Computed values

formula; space group; functional; cell volume [Å³]; number of atoms in the cell
hexagonal SnAlK; P63/mmc; DFT-r2SCAN; 203.2; 6